Calculations on beta-WP2 with rVV10 yield an electronic density of states near the Fermi level (within about 0.2 eV) of 0.182 states/eV per atom.

Calculations on BaPtCd3 in I4mm with LDA yield an electronic density of states near the Fermi level (within about 0.2 eV) of 0.481 states/eV per atom.

With PBEsol, we obtain for a (100) film of CoSn2 (about 13 Å thick) an electronic density of states near the Fermi level (within about 0.2 eV) of 0.695 states/eV per atom.

With WC, we obtain for W5NbAl2 in P-4m2 an electronic density of states near the Fermi level (within about 0.2 eV) of 0.300 states/eV per atom.

With LAK, we obtain for PtCo3Al4 in Im-3m an electronic density of states near the Fermi level (within about 0.2 eV) of 0.347 states/eV per atom, an electron spin polarization in an energy window around EF of 13.33 % and a highest spin magnetic moment among all atomic sites of 0.960 Bohr magnetons.

With PBEsol, we obtain for MoPd4Ag in Pmmm (-1.2% biaxial strain in the (010) plane) an electronic density of states near the Fermi level (within about 0.2 eV) of 0.601 states/eV per atom, a strain energy of 3.462 meV atom⁻¹ and a mean in-plane stress (negative in compression) of -3.179 GPa.

With rVV10, we obtain for Hf3Se2 in I4/mmm (+1.5% uniaxial strain along [110]) an electronic density of states near the Fermi level (within about 0.2 eV) of 0.343 states/eV per atom, a strain energy of 3.539 meV atom⁻¹ and an applied uniaxial stress (σ > 0 for tension) of 3.242 GPa.

Calculations on CoSb2 in I4/mcm with HSEsol yield an electronic density of states near the Fermi level (within about 0.2 eV) of 0.664 states/eV per atom.

Calculations on BeAg2PbTe3Se in P1 with SCAN+rVV10 yield an electronic density of states near the Fermi level (within about 0.2 eV) of 0.108 states/eV per atom.

Calculations on Hf2InC MAX phase (at 12 GPa) with WC yield an electronic density of states near the Fermi level (within about 0.2 eV) of 0.245 states/eV per atom.

Calculations on TiZrTa2N4 in Pmm2 with r²SCAN+rVV10 yield an electronic density of states near the Fermi level (within about 0.2 eV) of 0.342 states/eV per atom.

With SCAN+rVV10, we obtain for TiVW in I4mm an electronic density of states near the Fermi level (within about 0.2 eV) of 1.408 states/eV per atom and a Fermi velocity averaged over the Fermi surface of 3.178 10⁵ m/s.

With HSE03, we obtain for the (100) surface of CaRuCuSi2 in I-4m2 (9.9 Å film) an electronic density of states near the Fermi level (within about 0.2 eV) of 0.414 states/eV per atom.

Calculations on TiAg2Al in Fm-3m with HSEsol yield an electronic density of states near the Fermi level (within about 0.2 eV) of 0.398 states/eV per atom, a Fermi velocity averaged over the Fermi surface of 5.512 10⁵ m/s, an arithmetic mean of the Voigt and Reuss shear moduli of 36.06 GPa, a polycrystalline Young's modulus (Hill) of 99.33 GPa, an elastic tensor component C11 of 145.7 GPa and an elastic tensor component C12 of 129.3 GPa.

Calculations on VS2 in P6_3mc with r²SCAN+D3(BJ) yield an electronic density of states near the Fermi level (within about 0.2 eV) of 0.731 states/eV per atom.

With r2SCAN, we obtain for YHfPt4Si2 in P-6m2 (on the lattice of YHfPt4Ga2) an electronic density of states near the Fermi level (within about 0.2 eV) of 0.180 states/eV per atom.